Task: estimate the r²SCAN+rVV10 with HSE06 band edges result for P63/mmc BN(0001) on I41/amd BaCu2O2(101).
Answer: VBO (film relative to the substrate) -3.07 eV and CBO (film relative to the substrate) -0.137 eV

Task: estimate the r2SCAN result for Hf6CoAs2 (space group #189).
Answer: ε″ (interband, 0.5 eV) 49, ε″ (interband, 0.75 eV) 36, ε″ (interband, 1 eV) 23, ε″ (interband, 1.25 eV) 25, ε″ (interband, 1.5 eV) 29 and ε″ (interband, 2 eV) 22

Task: estimate the HSE06 result for KAlS2 (space group P-4m2).
Answer: average volume per atom 26 Å^3/atom

Task: estimate the PET-OMAD-S (machine-learned potential) result for Cu6ZnAl (space group #187).
Answer: C44 46.04 GPa, νH 0.328, speed of sound (longitudinal, polycrystalline) 5.027 km/s, polycrystalline transverse sound velocity 2.542 km/s and θD^el 372.0 K

Q: What does r²SCAN+rVV10 give for (N2H5)(BF4) (space group #15)?
A: The electron band mass is 1.00 m0.

Task: estimate the r2SCAN result for Sr2Mg6IrPt (space group Fm-3m).
Answer: reflectance at 450 nm 53 %, reflectance at 550 nm 48 %, reflectance at 633 nm 45 % and reflectance at 650 nm 44 %

Task: estimate the r²SCAN with spin–orbit coupling result for Mg2Ta2FeCoIr2 (space group #115).
Answer: Ta orbital moment for magnetization along the c axis -0.012 Bohr magnetons, Co orbital moment for magnetization along the c axis 0.053 Bohr magnetons and mL(Co) with spins along the a direction 0.050 Bohr magnetons

Task: estimate the r²SCAN+rVV10 result for a Bi2Te2Se(0001) (R-3m)/MoTe2(0001) (P6_3/mmc) stack.
Answer: interface separation energy 0.278 J/m², shortest nearest-neighbour distance across the interface 3.80 Å and interface dipole (ID) 0.0212 eV